Task: estimate the r²SCAN result for Ti11Zn9Ga4 in Cmmm.
Answer: energy above hull 64 meV/atom, cohesive energy 3.49 eV/atom, states at Fermi level 0.42 per eV per atom, unenhanced Sommerfeld coefficient 24.0 mJ/(mol K²) and density 6.24 g/cm³

Q: What does r²SCAN give for V2Pt9Ag in P4/mmm?
A: The energy above hull is 5 meV/atom, the cohesive energy is 5.66 eV/atom, the states at Fermi level is 0.90 per eV per atom, the unenhanced Sommerfeld coefficient is 25.6 mJ/(mol K²), the density is 18.09 g/cm³ and the formation energy with spin-orbit coupling is -0.362 eV/atom.